crystal	symmetry	method	result
AlIn7Sb8	Amm2, orthorhombic	PET-OMat-S (machine-learned potential)	unit-cell volume 1142 Å³; number of formula units Z 2
CaF4Rb2	I4/mmm, tetragonal	r2SCAN	unit-cell volume 274.3 Å³; number of formula units Z 2; volume per atom 19.59 Å³
Ca5Pd3Sb2	R-3m	r2SCAN+rVV10	unit-cell volume (hexagonal axes, 30 atoms) 711.9 Å³
BFeLiO3	P6_3/m, hexagonal	r2SCAN+U	unit-cell volume 117.7 Å³; number of atoms in the cell 12; volume per atom 9.810 Å³
AlMo6Pt	Pm-3, cubic	PBEsol	unit-cell volume (8 atoms) 120.7 Å³; volume per atom 15.08 Å³
CsHIRb3Te	Imm2, orthorhombic	PET-MAD-S 1.6+D3(BJ) (machine-learned potential)	unit-cell volume 576.4 Å³; number of atoms in the cell 14
zinc blende HgSe	F-43m, cubic	PBEsol+D3(BJ)	unit-cell volume (8 atoms) 225.3 Å³
Li2Ni2CS	P4mm	MACE-MPA-0 (machine-learned potential)	unit-cell volume 77.99 Å³; number of atoms in the cell 6
Ir2PtSi4Ti	Pm, monoclinic	PET-OMat-S (machine-learned potential)	unit-cell volume 122.4 Å³; number of atoms in the cell 8
Al3CaNdO7	Cmm2, orthorhombic	r2SCAN	unit-cell volume (Z = 4) 614.9 Å³; volume per atom 12.81 Å³
HgSTe4Zn4	I-4, tetragonal	LDA+U	unit-cell volume 517.0 Å³; number of formula units Z 2
In2GaAlSe6	Cm	MACE-MPA-0 (machine-learned potential)	unit-cell volume 508.5 Å³; number of atoms in the cell 20
Ba4FSbTe2	I4/mmm, tetragonal	HSE06	unit-cell volume 651.7 Å³; number of atoms in the cell 16; volume per atom 40.73 Å³
N2P2Pb3	Pm, monoclinic	PBE	unit-cell volume 329.4 Å³; number of atoms in the cell 14
B2O6RbSb	R-3m, rhombohedral	r2SCAN	unit-cell volume (hexagonal axes, 30 atoms) 395.4 Å³; volume per atom 13.18 Å³
Li4SrBi2Te	P4/mmm	r2SCAN+rVV10	unit-cell volume (8 atoms) 203.8 Å³
STeTl4	P-1, triclinic	HSE06	unit-cell volume 214.8 Å³; number of atoms in the cell 6; volume per atom 35.80 Å³
AlAsGaSb	R3m, rhombohedral	rev-vdW-DF2	unit-cell volume (hexagonal axes) 319.5 Å³; number of formula units Z 3
AlB2-type B2Ta	P6/mmm, hexagonal	PET-OMAD-S (machine-learned potential)	unit-cell volume 27.10 Å³; number of atoms in the cell 3; volume per atom 9.034 Å³
Ag2GeMgSe4	I-4, tetragonal	r2SCAN	unit-cell volume 413.4 Å³; number of formula units Z 2; volume per atom 25.84 Å³
N2TiZn	P3m1, trigonal	r2SCAN	unit-cell volume (4 atoms) 42.32 Å³; volume per atom 10.58 Å³
Ag2In2NiPdZr2	P-4m2, tetragonal	r2SCAN	unit-cell volume (8 atoms) 143.3 Å³; volume per atom 17.91 Å³
AlCa16O48V15	P-1, triclinic	r2SCAN+U	unit-cell volume 856.0 Å³; number of atoms in the cell 80
Y4ZrN5	I4/m	r2SCAN	unit-cell volume (20 atoms) 279.8 Å³
As2Br2Ca2Th	R-3m, rhombohedral	r2SCAN+rVV10	unit-cell volume (hexagonal axes, 21 atoms) 617.2 Å³; volume per atom 29.39 Å³
SbYZn6	P4/mmm, tetragonal	r2SCAN	unit-cell volume (8 atoms) 150.2 Å³; volume per atom 18.78 Å³
In2Nb5V	I4/mmm, tetragonal	mBEEF	unit-cell volume (Z = 2) 287.5 Å³
tetragonal GeS2	I-42d, tetragonal	LDA	unit-cell volume 263.6 Å³; number of formula units Z 4; volume per atom 21.96 Å³
beta-O7V2Zn2	C2/m, monoclinic	PBE	unit-cell volume 287.1 Å³; number of atoms in the cell 22
CsI3Mg	P6_3/mmc, hexagonal	PET-OMat-S (machine-learned potential)	unit-cell volume (Z = 2) 436.5 Å³
CsF2Tl	R-3m, rhombohedral	r2SCAN+rVV10	unit-cell volume (hexagonal axes, 12 atoms) 282.0 Å³
Br2CdCl2K2	C2/m, monoclinic	PBEsol	unit-cell volume (Z = 2) 417.4 Å³